DFT results

RuRe₅B₂ in Cm, monoclinic / r2SCAN / bulk modulus: 374 GPa
BiTlTe₂ in R-3m, rhombohedral / LDA / volume: 32.3 Å³/atom